First-principles data

compound	space group	theory	remark	result
rhombohedral MgSn3S2Se2	R-3m	GGA-PBEsol	-	cell volume (hexagonal axes) 566.4 Å³; number of atoms in the cell 24
rhombohedral K2Mn3Cl8	R-3m	r2SCAN+U+rVV10	-	conventional cell volume (hexagonal axes) 1041 Å³; number of atoms in the cell 39
scheelite-type NaTcO4	I41/a	r2SCAN meta-GGA	-	unit cell volume (Z = 4) 328.1 Å³; volume per atom 13.67 Å³
trigonal TlSn2F7	P312	r2SCAN+rVV10	-	cell volume V (Z = 1) 205.6 Å³; volume per atom 20.56 Å³
monoclinic CoSeO3·H2O	P2_1/c	r2SCAN+U+rVV10	-	cell volume V 345.0 Å³; number of formula units Z 4
monoclinic Gd4O4(BO3)Cl	P2_1/c	r2SCAN meta-GGA	-	conventional cell volume 760.2 Å³; number of atoms in the cell 52
hexagonal triiron nitride	P6_322	HSE06 hybrid DFT	doubtful	cell volume V (Z = 2) 90.33 Å³
trigonal NbGaF6	P312	SevenNet-0 (machine-learned potential)	doubtful: it relaxed to a cell whose proportions differ from the given one's by over 8%	unit cell volume (8 atoms) 152.0 Å³; volume per atom 19.00 Å³